First-principles data

orthorhombic Si₂C₅ (Pna2₁) / r²SCAN / volume 12 Å^3/atom
tetragonal SrAu₃Ge (P4/nmm) / r²SCAN / Drude plasma frequency 5.2 eV / root mean square electron velocity on the Fermi surface 0.73 ×10⁶ m/s / total DOS at the Fermi level (both spins) 0.43 per eV per atom / λ 1.33 / transport e-ph coupling strength (λ_tr) 1.39 / median phonon energy weighted by α_tr²F(ω)/ω 3.1 meV
hexagonal DyAuIn (P6̄2m) / r²SCAN / Drude plasma frequency 3.4 eV / root mean square electron velocity on the Fermi surface 0.56 ×10⁶ m/s / ω_log 7.3 meV / λ-weighted rms phonon frequency √⟨ω²⟩ 9.7 meV / product λ⟨ω²⟩ of electron-phonon coupling strength and mean-square phonon energy 28 meV² / energy below which phonons contribute 50% of the EPC constant λ 7.7 meV
orthorhombic BiCuZrS₄ (Imma), free carriers (electrons) / HSE06 + spin-orbit coupling / absolute Seebeck coefficient S(T = 600 K) at doping level N = 1e+18 cm⁻³ -513 μV/K / absolute Seebeck coefficient S(T = 600 K) at doping level N = 1e+19 cm⁻³ -320 μV/K / absolute Seebeck coefficient S(T = 600 K) at doping level N = 1e+20 cm⁻³ -160 μV/K / absolute Seebeck coefficient S(T = 600 K) at doping level N = 1e+21 cm⁻³ -46 μV/K
tetragonal ZnSnP₂(110)/tetragonal AlInP₂(100) [zincblende (110)] / HSE06 (remark: not checked against measurements) / band offset VBM(film) − VBM(substrate) 0.28 eV / band offset CBM(film) − CBM(substrate) -0.18 eV
orthorhombic Zn₃BeO₄ (Pmn2₁), lithium on the zinc site, site at 0 0.15 0, multiplicity 2, Wyckoff letter a / r²SCAN with HSE06 band edges (remark: further charges may be stable) / zero-phonon line (ZPL) for electron capture at q = 0 2.82 eV / structural relaxation energy after a defect of charge 0 captures an electron 0.80 eV / ⟨ħω⟩ (e⁻ capture, initial q = 0) 64 meV / Huang–Rhys factor S (lower bound, electron capture, q = 0) 12.6 / classical barrier for nonradiative electron capture in the 0 charge state 1.27 eV / E_em (radiative e⁻ capture, initial charge 0) 2.01 eV
ScZr2Au6 (C2/m) / r²SCAN / ρλ product along the least favorable axis 28.2 ×10⁻¹⁶ Ω m²
monoclinic BaAgCuF₆ (C2) / r²SCAN + spin-orbit coupling / spin magnetization 0.16 T